Q: What does r2SCAN+rVV10 give for I2BrCl (Cmc21)?
A: The energy separation ΔE to the next valence band is 0.00 eV.

When the interface of Si with SiC (amorphous) is measured, the valence band offset is 0.6 eV (in size, film, both layers hydrogenated amorphous, stoichiometric SiC, approximate, XPS).
Task: estimate the r2SCAN+rVV10 with HSE06 band edges result for cubic Si(110) on top of SiC(110) [F-43m].
Answer: hole barrier from Si into SiC 1.40 eV and electron barrier from SiC into Si 0.29 eV

Q: What does r2SCAN shifted to the HSE06 gap give for RbCuPdF5 (Pnma)?
A: The refractive index in the long-wavelength limit is 1.66, the clamped-ion dielectric permittivity ε(∞) is 2.77, the refractive index at 589 nm is 1.71, the long-wavelength birefringence is 0.106, the Δn(589 nm) is 0.121 and the Abbe value is 17.

Task: estimate the r2SCAN result for Na6P4O10·4H2O (P-1).
Answer: dimensionless Fröhlich hole–phonon coupling constant 10.9 and averaged LO-phonon energy E_LO 52 meV

Q: What does r2SCAN give for Mn2MoPd9 (P4/mmm)?
A: The zz component of the Mo electric-field-gradient tensor in its principal axis system is 1.63 ×10²¹ V/m², the asymmetry parameter of the electric field gradient at Mo is 0.00, the absolute value of the nuclear quadrupole coupling constant of molybdenum is 0.868 MHz, the maximum molybdenum nuclear quadrupole resonance (NQR) frequency is 0.260 MHz, the zz component of the Mn electric-field-gradient tensor in its principal axis system is 0.43 ×10²¹ V/m² and the asymmetry parameter of the electric field gradient at Mn is 0.00.

Task: estimate the r2SCAN result for BFe6Si2 (P-62m).
Answer: modulus of rigidity (G) 105 GPa and Young's modulus (Y) 270 GPa

Q: What does r2SCAN give for AlCr3Mn2Se8 (R-3m)?
A: The atomic volume is 21.7 A^3/atom.

Q: What does r2SCAN+rVV10 give for CdCl5KZn (C2/c)?
A: The average volume of potassium atoms by Bader partitioning is 21.5 Å^3, the average volume of cadmium atoms by Bader partitioning is 16.0 Å^3, the average volume of zinc atoms by Bader partitioning is 12.6 Å^3 and the average volume of chlorine atoms by Bader partitioning is 32.1 Å^3.